formula & space group & theory & result \\
\hline
ZnGd$_2$BaO$_5$ & Pnma, #62 & BLYP & volume of the conventional unit cell 546.8 Å³; number of formula units Z 4; volume per atom 15.19 Å³ \\
pyroxene-type GaBiO$_3$ & - & DFT (r2SCAN) & volume of the conventional unit cell (Z = 4) 279.2 Å³ \\
tetragonal BaNi2As2 & I4/mmm & DFT-LDA & volume of the conventional unit cell (10 atoms) 188.5 Å³ \\
Mg$_3$Cd$_3$S$_5$Te & P3m1, #156 & MACE-MPA-0 (machine-learned potential) & volume of the conventional unit cell 314.7 Å³; number of atoms in the cell 12; volume per atom 26.22 Å³ \\
Bi$_7$Sb & R3m, #160 & r²SCAN+D4 & volume of the conventional unit cell (hexagonal axes) 852.5 Å³; number of atoms in the cell 24 \\
Sc$_5$GeSe$_5$ & C2/m, #12 & DFT (PBEsol) & volume of the conventional unit cell 467.1 Å³; number of formula units Z 2 \\
AlPt$_2$Co & R3m, #160 & EAM (force field) & volume of the conventional unit cell (hexagonal axes, Z = 3) 171.0 Å³; volume per atom 14.25 Å³ \\
PbGe$_3$Te$_4$ & Pm, #6 & hybrid DFT (HSE06) & volume of the conventional unit cell 236.5 Å³; number of atoms in the cell 8 \\
Li2TeI3Br3 & Cm & MACE-MPA-0+D3(BJ) (machine-learned potential) & volume of the conventional unit cell (18 atoms) 561.5 Å³ \\
Zn$_2$Au$_2$LaBa & P$\bar{3}$m1, #164 & hybrid DFT (HSE06) & volume of the conventional unit cell 157.5 Å³; number of formula units Z 1 \\
SnLi$_2$Se$_3$ & Cc, #9 & DFT (PBE) & volume of the conventional unit cell (24 atoms) 633.1 Å³; volume per atom 26.38 Å³ \\
Al$_7$P$_4$As$_3$ & Cm, #8 & PET-OMAD-S (machine-learned potential) & volume of the conventional unit cell (Z = 2) 600.6 Å³; volume per atom 21.45 Å³ \\
cubic LaOF & F$\bar{4}$3m, #216 & DFT (PBE) & volume of the conventional unit cell 194.2 Å³; number of atoms in the cell 12 \\
epsilon-SnAg$_3$ & Pmmn, #59 & MACE-MPA-0 (machine-learned potential) & volume of the conventional unit cell (8 atoms) 155.8 Å³ \\
ScHf3N & Pmn21 & DFT (r2SCAN) & volume of the conventional unit cell 186.7 Å³; number of formula units Z 2 \\
AlCu$_6$Li$_3$ & P2$_1$/m, #11 & DFT (r2SCAN) & volume of the conventional unit cell (Z = 2) 247.2 Å³ \\
Y2Sc3InN6 & Pm & PET-MAD-S 1.6 (machine-learned potential) & volume of the conventional unit cell 178.3 Å³; number of formula units Z 1 \\
Tl$_2$Te & Immm, #71 & DFT (r2SCAN) & volume of the conventional unit cell 241.9 Å³; number of formula units Z 2 \\
cubic Al$_3$Ti & - & HSEsol & volume of the conventional unit cell (4 atoms) 60.88 Å³ \\
Ni$_4$MgAs$_2$ & P4$_2$/mnm, #136 & DFT (PBEsol) & volume of the conventional unit cell 184.1 Å³; number of atoms in the cell 14 \\
Sn$_2$NiCo$_4$Au & Amm2, #38 & DFT (PBEsol) & volume of the conventional unit cell 212.9 Å³; number of atoms in the cell 16 \\
NiCuMo$_2$ & Pmm2, #25 & HISS & volume of the conventional unit cell (4 atoms) 52.13 Å³ \\
Ti4V2O11 & P-1 & r²SCAN+U & volume of the conventional unit cell (34 atoms) 356.0 Å³ \\
InAg$_2$SbSe$_4$ & I$\bar{4}$m2, #119 & DFT (r2SCAN) & volume of the conventional unit cell 369.3 Å³; number of formula units Z 2 \\